Task: estimate the r²SCAN+rVV10 result for amorphous Si0.75Na0.25O1.63 (remark: a learned potential made the glass).
Answer: high-frequency relative permittivity (ε∞) 2.24 and εs 5.36

Q: What does DFT-r2SCAN give for N4TaZr3 (R-3m)?
A: The pressure coefficient of the highest-frequency mode is 3.5 cm-1/GPa, the Gruneisen parameter of the highest phonon mode is 1.89, the minimum mode Grüneisen parameter γ_min (ω ≥ 50 cm-1) is 1.61 and the B is 283 GPa.

Q: What does DFT-r2SCAN give for a (001)-oriented surface of low-temperature Co3Sn2 (terminated by Sn over 3 Co)?
A: The outward displacement of the outermost Sn atoms relative to the slab centre is -0.02 Å.

Task: estimate the r²SCAN+rVV10 result for AsBaMgSbSr (Cmc2_1).
Answer: computed energy gap 1.38 eV

Task: estimate the r²SCAN+rVV10 result for Ba6IrS2Br3 (C2/m).
Answer: hull distance 13 meV atom⁻¹, atomisation energy per atom 4.46 eV/atom, mass density 5.20 g cm⁻³ and formation energy with SOC -1.826 eV/atom

Q: What does r²SCAN+rVV10 give for C10H4S4 (C222_1)?
A: The per-atom electron population of the occupied C(2p) states is 3.1, the per-atom electron population of the occupied H(1s) states is 0.7, the H 1s-band center vs. VBM (occupied states) is -6.79 eV, the per-atom electron population of the occupied S(3p) states is 3.9 and the S 3p-band center vs. VBM (occupied states) is -4.25 eV.

Q: What does DFT-r2SCAN give for Cd2SeTe(110) contacted by NbSn2?
A: The interface energy per unit area is 0.78 J/m2.

Q: What does HSE06+BSE give for wurtzite magnesium telluride?
A: The n(589 nm) with excitonic effects is 2.768.